Simulation summary

At the optB86b-vdW level, half-Heusler BiCuMg (F4̄3m) shows a volume of the unit cell (12 atoms) of 259.8 Å³ and a volume per atom of 21.65 Å³.
According to r2SCAN, Al₂PSb (R3m) has a volume of the unit cell (hexagonal axes, 12 atoms) of 297.0 Å³.
At the LDA level, Zr2AgZn (Pmm2) shows a volume of the unit cell (Z = 1) of 71.96 Å³.
At the r²SCAN+rVV10 level, GeP (P3̄m1) (remark: doubtful) shows a volume of the unit cell of 86.86 Å³, a number of formula units Z of 2 and a volume per atom of 21.71 Å³.
According to r²SCAN+rVV10, C₂₀H₁₀F₁₀ (P1̄) has a volume of the unit cell of 402.8 Å³, a number of atoms in the cell of 40 and a volume per atom of 10.07 Å³.
According to r²SCAN+U, DyFeO3 (Pnma) has a volume of the unit cell (20 atoms) of 224.8 Å³ and a volume per atom of 11.24 Å³.
According to rev-vdW-DF2, ReMoS₂Se₂ (P3m1) has a volume of the unit cell of 113.1 Å³ and a number of formula units Z of 1.
According to r2SCAN, epsilon-Cu₃Sb has a volume of the unit cell of 116.8 Å³ and a number of atoms in the cell of 8.